DFT results

C16H15NO in P1; r²SCAN+rVV10; dE_g/dP -226 meV/GPa; calculated band gap volume deformation potential 2.34 eV; calculated dE_g^dir/d ln V 1.82 eV; bulk modulus of elasticity 10.3 GPa
zirconium nitride (100) (Fm-3m)/zirconium (0001) (P63/mmc); r²SCAN+rVV10; work of separation W_sep 2.95 J/m²; closest atomic contact across the interface 2.32 Å; ΔΦ (ZrN relative to Zr) -2.25 eV
Pb3Ge2Sn in Imm2; TASK; density of states N(E) averaged over approximately EF ± 0.2 eV 0.181 states/eV per atom
half-Heusler ErNiSb in F-43m; r²SCAN+SOC (remark: The undoped crystal's own electrons and holes change the coefficient by 10 μV/K or more up to 10¹⁹ per cm³ at 600 K and up to 10²⁰ at 900 K, and the second set's often at heavier doping and lower temperature too. Those values hang on the gap, and on giving electrons and holes the same relaxation time. In the DFT code and without spin-orbit coupling, HSE06 gives these bands a gap of 0.42 eV); Seebeck coefficient S of the undoped material at 300 K 144 μV K⁻¹; Seebeck coefficient S of the undoped material at 600 K 61 μV K⁻¹; Seebeck coefficient S of the undoped material at 900 K 29 μV K⁻¹
Sc2PaIO8 in Cmmm; r2SCAN; E_above_hull 127 meV per atom; cohesive energy 5.92 eV/atom; mass per unit volume 6.01 g/cm³; ΔHf (incl. SOC) -2.722 eV/atom
K2GeH6 in Fm-3m; HSE06 with spin-orbit coupling; calculated band gap Eg 1.93 eV
LiCoBr3 in Ama2; r²SCAN+U+rVV10; hole effective mass along the a axis 1.0 m_0; hole effective mass along [001] 3.2 m_0; hole effective mass along b 19 m_0
V2WZn in P4/mmm; r2SCAN; minimum V–W interatomic distance 2.63 Å; minimum V–Zn interatomic distance 2.66 Å
MgTe in F-43m; PBEsol (remark: doubtful: two programs disagree under PBEsol); αV/3 (300 K) 3.702 ppm/°C
Cs12Pt6CP11 in P1; EV93; largest atomic spin magnetic moment 0.151 μB
Hf2S3Se in P21/m, nanosheet, thickness of 2 layers; LDA; valence band maximum below the vacuum level 6.16 eV
Zn2Hg2SSe3 in R3m; r2SCAN; cell volume per atom 25.1 Å^3/atom
CoNi3Se4 in P-43m; rVV10; density of states N(E) averaged over approximately EF ± 0.4 eV 0.904 states/eV per atom; spin polarization near the Fermi level 10.51 %; largest atomic spin magnetic moment 1.173 μB; E_MCA (positive: easy axis, negative: easy plane) 0.000 meV per atom; uniaxial magnetocrystalline anisotropy constant Ku (positive for easy axis) 0.000 MJ/m³; orbital magnetic moment of the most magnetic element 0.052 μB
HfRh3 in Pm-3m, (111) surface, ending in HfRh3 over HfRh3; r2SCAN; azimuthally averaged tensile surface stress 1.7 N/m
W2MoCoB3 (1 3 0) surface in Cmcm, terminated by 2 B, with W2B beneath; r2SCAN; change in distance of the outermost B atoms from the slab midplane on relaxation -0.04 Å
ScCo2RuC (1 0 1) surface in P4/mmm, ScCoC-terminated, with CoRu beneath; r2SCAN; WF 3.42 eV